Compound, Symmetry, Case, Method, Remark, Result
Ca6HfO8, Fm-3m, holes, HSE06+SOC, -, Seebeck coefficient at 600 K (doping 1e+18 per cm³) 820 μV/K; Seebeck coefficient at 600 K (doping 1e+19 per cm³) 622 μV/K; Seebeck coefficient at 600 K (doping 1e+20 per cm³) 424 μV/K; Seebeck coefficient at 600 K (doping 1e+21 per cm³) 230 μV/K
Pb3TiO6, Cmc21, p-type transport, r2SCAN+SOC, "The undoped crystal's own electrons and holes change the coefficient by 10 μV/K or more up to 10¹⁸ per cm³ at 900 K, and the second set's often at heavier doping and lower temperature too. Those values hang on the gap, and on giving electrons and holes the same relaxation time. r2SCAN usually makes a gap too narrow. HSE06 gives these bands a gap of 1.93 eV", Seebeck coefficient at 600 K (doping 1e+18 per cm³) 706 μV/K; Seebeck coefficient at 600 K (doping 1e+19 per cm³) 508 μV/K; Seebeck coefficient at 600 K (doping 1e+20 per cm³) 309 μV/K; Seebeck coefficient at 600 K (doping 1e+21 per cm³) 114 μV/K
SrAu2F12, P-4m2, electrons in the conduction band, r2SCAN+SOC, -, Seebeck coefficient at 600 K (doping 1e+18 per cm³) -719 μV/K; Seebeck coefficient at 600 K (doping 1e+19 per cm³) -521 μV/K; Seebeck coefficient at 600 K (doping 1e+20 per cm³) -326 μV/K; Seebeck coefficient at 600 K (doping 1e+21 per cm³) -148 μV/K
K5AuP2, P63/mmc, p-type transport, HSE06+SOC, -, Seebeck coefficient at 600 K (doping 1e+18 per cm³) 789 μV/K; Seebeck coefficient at 600 K (doping 1e+19 per cm³) 591 μV/K; Seebeck coefficient at 600 K (doping 1e+20 per cm³) 392 μV/K; Seebeck coefficient at 600 K (doping 1e+21 per cm³) 190 μV/K
Ti3GeO8, C222, electrons, HSE06+SOC, -, Seebeck coefficient at 600 K (doping 1e+18 per cm³) -649 μV/K; Seebeck coefficient at 600 K (doping 1e+19 per cm³) -451 μV/K; Seebeck coefficient at 600 K (doping 1e+20 per cm³) -257 μV/K; Seebeck coefficient at 600 K (doping 1e+21 per cm³) -82 μV/K
delafossite AgAlO2, R-3m, holes, HSE06+SOC, -, Seebeck coefficient at 600 K (doping 1e+18 per cm³) 817 μV/K; Seebeck coefficient at 600 K (doping 1e+19 per cm³) 619 μV/K; Seebeck coefficient at 600 K (doping 1e+20 per cm³) 421 μV/K; Seebeck coefficient at 600 K (doping 1e+21 per cm³) 223 μV/K
chalcopyrite AgAlSe2, I-42d, electrons in the conduction band, HSE06+SOC, -, Seebeck coefficient at 600 K (doping 1e+18 per cm³) -357 μV/K; Seebeck coefficient at 600 K (doping 1e+19 per cm³) -172 μV/K; Seebeck coefficient at 600 K (doping 1e+20 per cm³) -53 μV/K
Sr2CaBN3, P4/mmm, electrons in the conduction band, r2SCAN+SOC, -, Seebeck coefficient at 600 K (doping 1e+18 per cm³) -453 μV/K; Seebeck coefficient at 600 K (doping 1e+19 per cm³) -259 μV/K; Seebeck coefficient at 600 K (doping 1e+20 per cm³) -100 μV/K
YZn3N3, P63/mmc, electrons in the conduction band, HSE06+SOC, -, Seebeck coefficient at 600 K (doping 1e+18 per cm³) -376 μV/K; Seebeck coefficient at 600 K (doping 1e+19 per cm³) -190 μV/K; Seebeck coefficient at 600 K (doping 1e+20 per cm³) -62 μV/K
BaSr5S6, C2/m, electrons in the conduction band, r2SCAN+SOC, -, Seebeck coefficient at 600 K (doping 1e+18 per cm³) -588 μV/K; Seebeck coefficient at 600 K (doping 1e+19 per cm³) -391 μV/K; Seebeck coefficient at 600 K (doping 1e+20 per cm³) -201 μV/K; Seebeck coefficient at 600 K (doping 1e+21 per cm³) -58 μV/K
HfTi2O6, C2/m, electrons in the conduction band, HSE06+SOC, -, Seebeck coefficient at 600 K (doping 1e+18 per cm³) -687 μV/K; Seebeck coefficient at 600 K (doping 1e+19 per cm³) -489 μV/K; Seebeck coefficient at 600 K (doping 1e+20 per cm³) -296 μV/K; Seebeck coefficient at 600 K (doping 1e+21 per cm³) -129 μV/K
BiCuP2Se6, R-3, p-type transport, r2SCAN+SOC, "The undoped crystal's own electrons and holes change the coefficient by 10 μV/K or more up to 10¹⁸ per cm³ at 900 K, and the second set's often at heavier doping and lower temperature too. Those values hang on the gap, and on giving electrons and holes the same relaxation time. r2SCAN usually makes a gap too narrow", Seebeck coefficient at 600 K (doping 1e+18 per cm³) 697 μV/K; Seebeck coefficient at 600 K (doping 1e+19 per cm³) 498 μV/K; Seebeck coefficient at 600 K (doping 1e+20 per cm³) 300 μV/K; Seebeck coefficient at 600 K (doping 1e+21 per cm³) 109 μV/K
As2Te2S, P-1, p-type transport, r2SCAN+SOC, "The undoped crystal's own electrons and holes change the coefficient by 10 μV/K or more up to 10¹⁹ per cm³ at 600 K and up to 10²⁰ at 900 K, and the second set's often at heavier doping and lower temperature too. Those values, of which some even have their sign reversed, hang on the gap, and on giving electrons and holes the same relaxation time. r2SCAN usually makes a gap too narrow. HSE06 gives these bands a gap of 0.74 eV", Seebeck coefficient at 600 K (doping 1e+18 per cm³) -72 μV/K; Seebeck coefficient at 600 K (doping 1e+19 per cm³) 370 μV/K; Seebeck coefficient at 600 K (doping 1e+20 per cm³) 222 μV/K; Seebeck coefficient at 600 K (doping 1e+21 per cm³) 78 μV/K
AgTiF5, Immm, electrons in the conduction band, HSE06+SOC, -, Seebeck coefficient at 600 K (doping 1e+18 per cm³) -785 μV/K; Seebeck coefficient at 600 K (doping 1e+19 per cm³) -586 μV/K; Seebeck coefficient at 600 K (doping 1e+20 per cm³) -388 μV/K; Seebeck coefficient at 600 K (doping 1e+21 per cm³) -197 μV/K
Zn5TeSe4, I-4m2, electrons in the conduction band, r2SCAN+SOC, -, Seebeck coefficient at 600 K (doping 1e+18 per cm³) -320 μV/K; Seebeck coefficient at 600 K (doping 1e+19 per cm³) -143 μV/K; Seebeck coefficient at 600 K (doping 1e+20 per cm³) -46 μV/K
PdGeS, Pca21, electrons in the conduction band, HSE06+SOC, -, Seebeck coefficient at 600 K (doping 1e+18 per cm³) -395 μV/K; Seebeck coefficient at 600 K (doping 1e+19 per cm³) -287 μV/K; Seebeck coefficient at 600 K (doping 1e+20 per cm³) -131 μV/K; Seebeck coefficient at 600 K (doping 1e+21 per cm³) -63 μV/K